Within r²SCAN+rVV10, Zn2GaPN4 (space group I-4) is found to have a volume of the conventional unit cell of 168.3 Å³ and a number of atoms in the cell of 16.
Within r²SCAN, the scandium silicide Sc2Si3 (space group Fdd2) is found to have a volume of the conventional unit cell (40 atoms) of 660.0 Å³ and a volume per atom of 16.50 Å³.
Na3SbO (space group P-1) was studied in r²SCAN+rVV10, where its volume of the conventional unit cell equals 705.6 Å³ and its number of formula units Z equals 6.
Within GGA-PBEsol, intermetallic Fe2PtCo (space group Pmmm) is found to have a volume of the conventional unit cell (4 atoms) of 49.04 Å³ and a volume per atom of 12.26 Å³.
hexagonal lanthana was studied in revTPSS, where its volume of the conventional unit cell equals 81.47 Å³, its number of formula units Z equals 1 and its volume per atom equals 16.29 Å³.
Within r²SCAN+U, La2AlCrO6 (space group R-3) is found to have a volume of the conventional unit cell (hexagonal axes) of 340.5 Å³ and a number of atoms in the cell of 30.
RhCoAs2P2 (space group Pc) was studied in r²SCAN, where its volume of the conventional unit cell (12 atoms) equals 182.9 Å³.
intermetallic BaIn (space group P-1) was studied in r²SCAN, where its volume of the conventional unit cell (Z = 4) equals 308.3 Å³.
the hafnium niobium tungsten carbide HfNbW2C4 (space group Pmm2) was studied in HSE, where its volume of the conventional unit cell equals 87.00 Å³ and its number of atoms in the cell equals 8.
Ba3La2Al2O7(O2)2 (space group I4/mmm) was studied in r²SCAN, where its volume of the conventional unit cell (36 atoms) equals 499.0 Å³.
lutetium pyrosilicate (space group P2_1/c) was studied in HSE, where its volume of the conventional unit cell (Z = 2) equals 274.9 Å³.
the magnesium zirconium oxide Mg2ZrO4 (space group C2/m) was studied in PBEsol+U, where its volume of the conventional unit cell (14 atoms) equals 183.0 Å³.
InGa2BP4 (space group R3m) was studied in DFT-LDA, where its volume of the conventional unit cell (hexagonal axes) equals 451.2 Å³, its number of atoms in the cell equals 24 and its volume per atom equals 18.80 Å³.
Within DFT-LDA, Zn4SeO7 (space group F-43m) is found to have a volume of the conventional unit cell (48 atoms) of 578.1 Å³ and a volume per atom of 12.04 Å³.
Within GGA-PBE, zinc-blende cadmium sulphide is found to have a volume of the conventional unit cell (8 atoms) of 212.3 Å³.
C2H3KN4O4 (space group P21/c) was studied in r²SCAN+rVV10, where its volume of the conventional unit cell equals 593.6 Å³, its number of atoms in the cell equals 56 and its volume per atom equals 10.60 Å³.